Li₂PbRuF₈ (C2/m) was studied in r²SCAN shifted to the HSE06 gap, where its theoretical absorption onset energy minus bandgap equals 0.12 eV, its direct optical absorption onset E_onset at 10 μm⁻¹ equals 6.19 eV, its direct absorption coefficient at 589 nm equals 0.00 per μm and its ideal solar cell efficiency η (thickness L = 0.5 μm, direct absorption) equals 1.9 %.
Within MACE-MPA-0 (machine-learned potential), Al₈C₂S₇O (Cm) (-1.5% equibiaxial strain in (010)) is found to have a strain-induced change in total energy of 2.869 meV/atom and a mean in-plane stress σ∥ (positive = tensile) of -1.629 GPa.
Within r²SCAN+rVV10 with HSE06 band edges, cubic ThTe(100) on top of cubic MgRh₂O₄(100) (remark: this method failed a lab check: a barrier's change between two metals on one substrate) is found to have a Schottky barrier to the conduction band of 0.41 eV and a Schottky barrier to the valence band of 2.71 eV.
Within r²SCAN+D4, Ta₅SeS₂ (P4/nmm) is found to have a bulk elastic modulus of 77 GPa.